Simulation summary

We ran HSEsol on AgInSn2 (P4/mmm) and found that its volume of the unit cell is 94.78 Å³ and its number of atoms in the cell is 4.
When KTlLa4O4Te3 (Cmmm) is calculated with DFT-r2SCAN, the volume of the unit cell is 1312 Å³ and the number of formula units Z is 4.
We ran vdW-DF2 on InScBi (P4/nmm) and found that its volume of the unit cell (6 atoms) is 183.1 Å³ and its volume per atom is 30.52 Å³.
We ran DFT-PBEsol on CdPbHg4Se2Te4 (C2) and found that its volume of the unit cell (Z = 2) is 705.5 Å³.
When Cs2AgCl4 (Cmce) is calculated with HSEsol, the volume of the unit cell is 907.5 Å³ and the number of atoms in the cell is 28.
We ran DFT-PBE on Sc2Se3 (Pnma) and found that its volume of the unit cell is 428.0 Å³, its number of formula units Z is 4 and its volume per atom is 21.40 Å³.
When PbRu2O6 (P-31m) is calculated with SevenNet-l3i5 (machine-learned potential), the volume of the unit cell (Z = 1) is 125.6 Å³.
When SrCa3Mg6Ga2 (R3m) is calculated with MS-PBEl, the volume of the unit cell (hexagonal axes) is 990.2 Å³ and the number of formula units Z is 3.
We ran r2SCANh on Al2Ge2O7 (C2/c) and found that its volume of the unit cell (44 atoms) is 500.7 Å³.
We ran DFT-PBEsol on Hf3CN (R3m) and found that its volume of the unit cell (hexagonal axes) is 211.2 Å³ and its number of formula units Z is 3.
We ran vdW-DF3-opt2 on hexagonal-diamond Ge and found that its volume of the unit cell (4 atoms) is 92.69 Å³.
We ran SevenNet-l3i5 (machine-learned potential) on NiLi7 (Fm-3m) and found that its volume of the unit cell (Z = 4) is 522.8 Å³.
When NaLaS2 (R-3m) is calculated with PET-OMat-S (machine-learned potential), the volume of the unit cell (hexagonal axes) is 309.6 Å³ and the number of atoms in the cell is 12.
We ran DFT-r2SCAN on Ag2SnTe2Se (Cmc2_1) and found that its volume of the unit cell (Z = 4) is 759.1 Å³ and its volume per atom is 31.63 Å³.
When In2GaPSb2 (Imm2) is calculated with DFT-PBEsol, the volume of the unit cell (Z = 2) is 351.8 Å³.
When MnWO4 (C2/m) is calculated with r2SCAN+rVV10, the volume of the unit cell (Z = 4) is 251.0 Å³ and the volume per atom is 10.46 Å³.